Ti2NiSi2 (No. 12) | r2SCAN meta-GGA | unit cell volume 276.4 Å³ | number of atoms in the cell 20
YGaN2 (No. 61) | r2SCAN meta-GGA | unit cell volume 837.1 Å³ | number of atoms in the cell 64 | volume per atom 13.08 Å³
Ru2CoAgAl4 (No. 166) | SevenNet-0 (machine-learned potential) | cell volume V (hexagonal axes) 328.7 Å³ | number of formula units Z 3
ScV2O6 (No. 8) | r2SCAN+U | volume of the conventional unit cell (Z = 2) 240.5 Å³
Ti2V(PO4)3 (R-3c) | r2SCAN+U | unit cell volume (hexagonal axes, 108 atoms) 1331 Å³
InGaAl4P2As4 (No. 12) | r2SCAN meta-GGA | unit cell volume (Z = 2) 440.5 Å³
HgBe2CrF6 (No. 12) | r2SCAN+U | volume of the conventional unit cell (Z = 2) 297.0 Å³
LaBi7Ti16O44 (No. 1) | r2SCANh | conventional cell volume 824.8 Å³ | number of formula units Z 1
NaBiZr2O6 (No. 44) | DFT (PBEsol) | unit cell volume 265.9 Å³ | number of atoms in the cell 20
KBiF6 (potassium hexafluorobismuthate(V)) (No. 225) | PBE0 | conventional cell volume 806.4 Å³ | number of formula units Z 4
WSi2 (tungsten silicide) (No. 194) | rev-vdW-DF2 | conventional cell volume (6 atoms) 94.14 Å³
Al4Sb3P (No. 215) | PET-OMat-S (machine-learned potential) | cell volume V (8 atoms) 220.9 Å³